HfTiTe4 (No. 10) was studied in rVV10, where its cell volume V equals 178.0 Å³ and its number of formula units Z equals 1.